DFT results

r2SCAN gives Ag$_3$ZrMg$_2$ (space group P4/mmm) a magnetic moment of 0.00 μB/formula unit.

r2SCAN gives Mn$_6$Co$_3$MgO$_{16}$ (space group P3m1) (remark: not the ground state) a magnetic moment of 27.00 μB per formula unit.

r2SCAN predicts that Ti$_2$Si$_3$S (space group Cmcm) has a magnetic moment per formula unit of 0.00 μB.

r2SCAN predicts that Ga$_{12}$FeSc$_4$ (space group Im-3m) has a magnetic moment of 1.67 μB/formula unit.